DFT results

C13H12BF2N3 (P-1)
functional: r2SCAN+rVV10 shifted to the HSE06 gap
theoretical absorption onset relative to the band gap: 0.12 eV
direct absorption onset at α = 10 μm⁻¹: 2.75 eV
589 nm absorption coefficient due to k-conserving transitions: 0.00 per μm
η_max of an ideal 0.5 μm thick solar cell (direct transitions only): 7.4 %

Hf3Fe2Co (P4/mmm)
functional: r²SCAN
total DOS at the Fermi energy calculated with SOC: 0.44 per eV per atom
atomisation energy per atom including spin-orbit effects: 5.55 eV/atom

RbZn2(HPO4)(PO4) (P-1), point defect Va_O, 2i site, fractional coordinates 0.15, 0.61, 0.88, growth regime where this defect forms most readily
functional: r2SCAN with HSE06 band edges
remark: further charges may be stable; From another starting structure this defect rearranged the whole cell, so a lower form exists, its energies are upper limits, and its levels may be wrong
E_form at the VBM (q = +2): -2.31 eV
E_form at the VBM (q = +1): 0.63 eV
E_form at the VBM (q = 0): 2.37 eV

MgNiRhO4 (Imma)
functional: r2SCAN+U
average Bader volume per Mg atom: 5.4 Å3
average Bader volume per Ni atom: 8.4 Å3
average Bader volume per Rh atom: 10.9 Å3
average Bader volume per O atom: 12.6 Å3

ordered Mg0.25Zn0.75Se (Pmm2)
functional: PBEsol+U
theoretical bandgap: 1.75 eV

glassy O0.6Al0.4, point defect N_i, site average
functional: HSE
remark: this method missed its lab check; a learned potential made the glass
vertical defect level above E_v, charge state +1 to 0: 4.52 eV
E_CBM − ε_vert(+1→0): 0.97 eV
vertical defect level above E_v, charge state 0 to -1: 4.85 eV
E_CBM − ε_vert(0→-1): 0.61 eV
vertical defect level above E_v, charge state -1 to 0: 0.94 eV
E_CBM − ε_vert(-1→0): 4.56 eV

amorphous Zn55In16Sn15Si14 oxide
functional: r2SCAN+rVV10
remark: a learned potential made the glass
mass density (ρ): 5.551 g/cm3
Young's modulus: 101.501 GPa
mean cationic coordination number ⟨CN⟩: 4.733
average bond length d_avg: 1.996 Å
ΔE_form: -1.888 eV/atom

ZnPb2S2Se (C2)
functional: r2SCAN0
volume: 25.3 Å³/atom

monoclinic Cr3Se4
functional: r²SCAN
theoretical width of the forbidden gap in the insulating spin sub-band: 1.49 eV

ZrZn3 (Pmmn)
functional: r²SCAN
volume: 16.2 Å³/atom

Tl4HgPu3O12 (Im-3m)
functional: r²SCAN
volume: 15.9 Å³/atom

WRh4Al3 (I4/mmm)
functional: HSE
density of states within about 0.2 eV of the Fermi energy: 0.546 states/eV per atom

ordered AgIn0.5Ga0.5Te2 (I-4)
functional: HSE06 with spin–orbit coupling
intrinsic Seebeck coefficient at 600 K: -512 μV/K
intrinsic Seebeck coefficient at 900 K: -329 μV/K

Sc3MnFe8 (R3m)
functional: r²SCAN
site-resolved magnetic moment (Mn): 3.79 μB

TaW3Mo4 (Pmmm)
functional: r²SCAN
R at λ = 450 nm: 55 %
R at λ = 550 nm: 54 %
R at λ = 633 nm: 57 %
R at λ = 650 nm: 59 %

CsAuBrCl2 (I4/mmm)
functional: r2SCAN+rVV10
Br NQCC (absolute value): 293 MHz
frequency of the uppermost Br NQR line: 147 MHz
Cl-site V_zz: 26.7 ×10²¹ V/m²
EFG asymmetry parameter η at the Cl site: 0.07
Cl NQCC (absolute value): 52.7 MHz
frequency of the uppermost Cl NQR line: 26.4 MHz